Computed values

At the r²SCAN level, V5RhIr4 (P4/mmm) shows an EFG tensor eigenvalue Vzz for Rh of 4.56 ×10²¹ V/m² and an electric field gradient asymmetry η at the rhodium nucleus of 0.00.
According to r²SCAN+rVV10, triclinic RbAg₂AsCl₈ (P1̄) has an EFG tensor eigenvalue Vzz for Rb of 4.30 ×10²¹ V/m², an electric field gradient asymmetry η at the rubidium nucleus of 0.37, a modulus of the rubidium nuclear quadrupole coupling e²Qq/h of 13.9 MHz, a highest zero-field quadrupole resonance frequency of the Rb nuclei of 7.10 MHz, an EFG tensor eigenvalue Vzz for Ag of -5.34 ×10²¹ V/m² and an electric field gradient asymmetry η at the silver nucleus of 0.33.
At the r²SCAN+rVV10 level, tetragonal K₂AuCl₄ (P4/mmm) shows an EFG tensor eigenvalue Vzz for K of -0.086 ×10²¹ V/m², an electric field gradient asymmetry η at the potassium nucleus of 0.62, a modulus of the potassium nuclear quadrupole coupling e²Qq/h of 0.125 MHz, a highest zero-field quadrupole resonance frequency of the K nuclei of 0.067 MHz, an EFG tensor eigenvalue Vzz for Cl of 16.6 ×10²¹ V/m² and an electric field gradient asymmetry η at the chlorine nucleus of 0.05.
According to r²SCAN+U+rVV10, monoclinic C₄H₈CrO₅ (C2/c) has an EFG tensor eigenvalue Vzz for Cr of -4.06 ×10²¹ V/m², an electric field gradient asymmetry η at the chromium nucleus of 0.56, a modulus of the chromium nuclear quadrupole coupling e²Qq/h of 14.7 MHz and a highest zero-field quadrupole resonance frequency of the Cr nuclei of 7.74 MHz.
At the r²SCAN level, monoclinic Au₃InSn (P2₁/m) shows an EFG tensor eigenvalue Vzz for In of -6.53 ×10²¹ V/m², an electric field gradient asymmetry η at the indium nucleus of 0.60, a modulus of the indium nuclear quadrupole coupling e²Qq/h of 122 MHz, a highest zero-field quadrupole resonance frequency of the In nuclei of 19.7 MHz, an EFG tensor eigenvalue Vzz for Sn of -13.5 ×10²¹ V/m² and an electric field gradient asymmetry η at the tin nucleus of 0.97.
According to r²SCAN, hexagonal MgAuAl (P6̄2m) has an EFG tensor eigenvalue Vzz for Mg of 0.38 ×10²¹ V/m², a modulus of the magnesium nuclear quadrupole coupling e²Qq/h of 1.83 MHz, a highest zero-field quadrupole resonance frequency of the Mg nuclei of 0.542 MHz, an EFG tensor eigenvalue Vzz for Al of -0.57 ×10²¹ V/m² and an electric field gradient asymmetry η at the aluminum nucleus of 0.94.
At the r²SCAN+rVV10 level, C4H6CdClN2O4P (P-1) shows an EFG tensor eigenvalue Vzz for Cd of -4.02 ×10²¹ V/m², an electric field gradient asymmetry η at the cadmium nucleus of 0.30, an EFG tensor eigenvalue Vzz for P of -2.49 ×10²¹ V/m², an electric field gradient asymmetry η at the phosphorus nucleus of 0.70, an EFG tensor eigenvalue Vzz for Cl of -6.26 ×10²¹ V/m² and an electric field gradient asymmetry η at the chlorine nucleus of 0.88.
According to r²SCAN+rVV10, 2H-WSe₂ has an EFG tensor eigenvalue Vzz for W of -17.4 ×10²¹ V/m², an electric field gradient asymmetry η at the tungsten nucleus of 0.00, an EFG tensor eigenvalue Vzz for Se of -8.45 ×10²¹ V/m² and an electric field gradient asymmetry η at the selenium nucleus of 0.00.
According to r²SCAN+rVV10, monoclinic Na₃YSb₂Te₆ (C2/m) has an EFG tensor eigenvalue Vzz for Y of 0.90 ×10²¹ V/m², an electric field gradient asymmetry η at the yttrium nucleus of 0.36, an EFG tensor eigenvalue Vzz for Sb of -0.69 ×10²¹ V/m², an electric field gradient asymmetry η at the antimony nucleus of 0.03, a modulus of the antimony nuclear quadrupole coupling e²Qq/h of 9.05 MHz and a highest zero-field quadrupole resonance frequency of the Sb nuclei of 2.71 MHz.
According to r²SCAN, monoclinic Ca₆ON₂F₃ (C2/m) has an EFG tensor eigenvalue Vzz for O of -1.09 ×10²¹ V/m², an electric field gradient asymmetry η at the oxygen nucleus of 0.77, a modulus of the oxygen nuclear quadrupole coupling e²Qq/h of 0.673 MHz, a highest zero-field quadrupole resonance frequency of the O nuclei of 0.185 MHz, an EFG tensor eigenvalue Vzz for N of 0.73 ×10²¹ V/m² and an electric field gradient asymmetry η at the nitrogen nucleus of 0.84.
According to r²SCAN+rVV10, monoclinic CsRbAg₂HfSe₄ (P2) has an EFG tensor eigenvalue Vzz for Cs of -2.52 ×10²¹ V/m², an electric field gradient asymmetry η at the cesium nucleus of 0.68, a modulus of the cesium nuclear quadrupole coupling e²Qq/h of 0.209 MHz, a highest zero-field quadrupole resonance frequency of the Cs nuclei of 0.043 MHz, an EFG tensor eigenvalue Vzz for Rb of -2.39 ×10²¹ V/m² and an electric field gradient asymmetry η at the rubidium nucleus of 0.70.
At the r²SCAN level, MoPd5Cu4 (P4/mmm) shows an EFG tensor eigenvalue Vzz for Mo of 0.48 ×10²¹ V/m², an electric field gradient asymmetry η at the molybdenum nucleus of 0.00, a modulus of the molybdenum nuclear quadrupole coupling e²Qq/h of 0.256 MHz and a highest zero-field quadrupole resonance frequency of the Mo nuclei of 0.077 MHz.
At the r²SCAN level, cubic NiPt₂Se₄ (Fd3̄m) shows an EFG tensor eigenvalue Vzz for Ni of 0.00 ×10²¹ V/m², an EFG tensor eigenvalue Vzz for Se of -2.31 ×10²¹ V/m² and an electric field gradient asymmetry η at the selenium nucleus of 0.00.
At the r²SCAN level, monoclinic Ca₂GaSbO₆ (P2₁/c) shows an EFG tensor eigenvalue Vzz for Ca of -2.43 ×10²¹ V/m², an electric field gradient asymmetry η at the calcium nucleus of 0.28, a modulus of the calcium nuclear quadrupole coupling e²Qq/h of 2.40 MHz, a highest zero-field quadrupole resonance frequency of the Ca nuclei of 0.510 MHz, an EFG tensor eigenvalue Vzz for Ga of -0.63 ×10²¹ V/m² and an electric field gradient asymmetry η at the gallium nucleus of 0.32.
According to r²SCAN+rVV10, defect chalcopyrite CdGa₂Se₄ has an EFG tensor eigenvalue Vzz for Cd of 2.47 ×10²¹ V/m², an electric field gradient asymmetry η at the cadmium nucleus of 0.00, an EFG tensor eigenvalue Vzz for Se of -17.3 ×10²¹ V/m² and an electric field gradient asymmetry η at the selenium nucleus of 0.72.
According to r²SCAN, orthorhombic TiTaVIr (Pmmm) has an EFG tensor eigenvalue Vzz for V of -3.71 ×10²¹ V/m², an electric field gradient asymmetry η at the vanadium nucleus of 0.59, a modulus of the vanadium nuclear quadrupole coupling e²Qq/h of 4.67 MHz and a highest zero-field quadrupole resonance frequency of the V nuclei of 0.964 MHz.
At the r²SCAN level, orthorhombic Ti₅Ru₆Sn (Immm) shows an EFG tensor eigenvalue Vzz for Sn of -2.26 ×10²¹ V/m² and an electric field gradient asymmetry η at the tin nucleus of 0.67.
According to r²SCAN+U, cubic Cs₂NaFeF₆ (Fm3̄m) has an EFG tensor eigenvalue Vzz for Cs of 0.00 ×10²¹ V/m², an EFG tensor eigenvalue Vzz for Na of 0.00 ×10²¹ V/m², an EFG tensor eigenvalue Vzz for Fe of 0.00 ×10²¹ V/m², an EFG tensor eigenvalue Vzz for F of 7.04 ×10²¹ V/m² and an electric field gradient asymmetry η at the fluorine nucleus of 0.00.
According to r²SCAN+U, Na2Fe(CO3)(PO4) (P21/m) has an EFG tensor eigenvalue Vzz for Na of 0.98 ×10²¹ V/m², an electric field gradient asymmetry η at the sodium nucleus of 0.99, a modulus of the sodium nuclear quadrupole coupling e²Qq/h of 2.46 MHz, a highest zero-field quadrupole resonance frequency of the Na nuclei of 1.42 MHz, an EFG tensor eigenvalue Vzz for Fe of -0.95 ×10²¹ V/m² and an electric field gradient asymmetry η at the iron nucleus of 0.68.
At the r²SCAN level, Y2MgPd3 (P-3m1) shows an EFG tensor eigenvalue Vzz for Mg of -0.25 ×10²¹ V/m², an electric field gradient asymmetry η at the magnesium nucleus of 0.00, a modulus of the magnesium nuclear quadrupole coupling e²Qq/h of 1.18 MHz and a highest zero-field quadrupole resonance frequency of the Mg nuclei of 0.354 MHz.
According to r²SCAN+rVV10, monoclinic BaHfZnAs₃ (P2₁/m) has an EFG tensor eigenvalue Vzz for Ba of -2.59 ×10²¹ V/m², an electric field gradient asymmetry η at the barium nucleus of 0.93, a modulus of the barium nuclear quadrupole coupling e²Qq/h of 14.8 MHz, a highest zero-field quadrupole resonance frequency of the Ba nuclei of 8.38 MHz, an EFG tensor eigenvalue Vzz for Hf of -8.47 ×10²¹ V/m² and an electric field gradient asymmetry η at the hafnium nucleus of 0.58.
At the r²SCAN+U level, Mn2FeSnO6 (P1) shows an EFG tensor eigenvalue Vzz for Fe of 5.07 ×10²¹ V/m², an electric field gradient asymmetry η at the iron nucleus of 0.32, an EFG tensor eigenvalue Vzz for Sn of 4.28 ×10²¹ V/m² and an electric field gradient asymmetry η at the tin nucleus of 0.13.
At the r²SCAN+U level, monoclinic Rb₃Cu₂InF₉ (C2/m) shows an EFG tensor eigenvalue Vzz for Cu of 13.5 ×10²¹ V/m², an electric field gradient asymmetry η at the copper nucleus of 0.01, a modulus of the copper nuclear quadrupole coupling e²Qq/h of 71.6 MHz, a highest zero-field quadrupole resonance frequency of the Cu nuclei of 35.8 MHz, an EFG tensor eigenvalue Vzz for In of 2.80 ×10²¹ V/m² and an electric field gradient asymmetry η at the indium nucleus of 0.21.
At the r²SCAN level, monoclinic Rb₄Hg₂O (C2/m) shows an EFG tensor eigenvalue Vzz for O of -0.61 ×10²¹ V/m², an electric field gradient asymmetry η at the oxygen nucleus of 0.97, a modulus of the oxygen nuclear quadrupole coupling e²Qq/h of 0.375 MHz and a highest zero-field quadrupole resonance frequency of the O nuclei of 0.100 MHz.
At the r²SCAN level, orthorhombic La₄Au₃In (Pmm2) shows an EFG tensor eigenvalue Vzz for In of -5.60 ×10²¹ V/m², an electric field gradient asymmetry η at the indium nucleus of 0.79, a modulus of the indium nuclear quadrupole coupling e²Qq/h of 104 MHz and a highest zero-field quadrupole resonance frequency of the In nuclei of 16.5 MHz.
According to r²SCAN+rVV10, TlMgBr3 (Pnma) has an EFG tensor eigenvalue Vzz for Tl of -4.61 ×10²¹ V/m², an electric field gradient asymmetry η at the thallium nucleus of 0.18, an EFG tensor eigenvalue Vzz for Mg of -0.42 ×10²¹ V/m², an electric field gradient asymmetry η at the magnesium nucleus of 0.86, a modulus of the magnesium nuclear quadrupole coupling e²Qq/h of 2.03 MHz and a highest zero-field quadrupole resonance frequency of the Mg nuclei of 0.551 MHz.
At the r²SCAN level, tetragonal ZrFeRhSi₂ (I4̄m2) shows an EFG tensor eigenvalue Vzz for Zr of -2.87 ×10²¹ V/m², an electric field gradient asymmetry η at the zirconium nucleus of 0.90, a modulus of the zirconium nuclear quadrupole coupling e²Qq/h of 12.2 MHz, a highest zero-field quadrupole resonance frequency of the Zr nuclei of 3.28 MHz, an EFG tensor eigenvalue Vzz for Fe of 3.39 ×10²¹ V/m² and an electric field gradient asymmetry η at the iron nucleus of 0.21.
According to r²SCAN+rVV10, orthorhombic CsFeScSe₃ (Cmcm) has an EFG tensor eigenvalue Vzz for Sc of 1.28 ×10²¹ V/m², an electric field gradient asymmetry η at the scandium nucleus of 0.15, a modulus of the scandium nuclear quadrupole coupling e²Qq/h of 6.79 MHz and a highest zero-field quadrupole resonance frequency of the Sc nuclei of 1.45 MHz.
At the r²SCAN+rVV10 level, triclinic C₁₈H₁₂F₄MnN₂O₆ (P1̄) shows an EFG tensor eigenvalue Vzz for N of -7.61 ×10²¹ V/m², an electric field gradient asymmetry η at the nitrogen nucleus of 0.26, a modulus of the nitrogen nuclear quadrupole coupling e²Qq/h of 3.76 MHz, a highest zero-field quadrupole resonance frequency of the N nuclei of 3.07 MHz, an EFG tensor eigenvalue Vzz for Mn of -1.46 ×10²¹ V/m² and an electric field gradient asymmetry η at the manganese nucleus of 0.79.
At the r²SCAN+rVV10 level, monoclinic CsAcHfS₄ (P2₁/m) shows an EFG tensor eigenvalue Vzz for Cs of 4.17 ×10²¹ V/m², an electric field gradient asymmetry η at the cesium nucleus of 0.46, a modulus of the cesium nuclear quadrupole coupling e²Qq/h of 0.346 MHz, a highest zero-field quadrupole resonance frequency of the Cs nuclei of 0.073 MHz, an EFG tensor eigenvalue Vzz for Ac of 21.2 ×10²¹ V/m² and an electric field gradient asymmetry η at the actinium nucleus of 0.47.
At the r²SCAN level, monoclinic Ta₂Nb₄C₃P₃ (C2/c) shows an EFG tensor eigenvalue Vzz for Ta of 2.05 ×10²¹ V/m², an electric field gradient asymmetry η at the tantalum nucleus of 0.36, a modulus of the tantalum nuclear quadrupole coupling e²Qq/h of 157 MHz and a highest zero-field quadrupole resonance frequency of the Ta nuclei of 33.3 MHz.
According to r²SCAN, YRhZn2 (Cmcm) has an EFG tensor eigenvalue Vzz for Y of 5.09 ×10²¹ V/m², an electric field gradient asymmetry η at the yttrium nucleus of 0.87, an EFG tensor eigenvalue Vzz for Rh of 8.70 ×10²¹ V/m², an electric field gradient asymmetry η at the rhodium nucleus of 0.20, an EFG tensor eigenvalue Vzz for Zn of 2.06 ×10²¹ V/m² and an electric field gradient asymmetry η at the zinc nucleus of 0.67.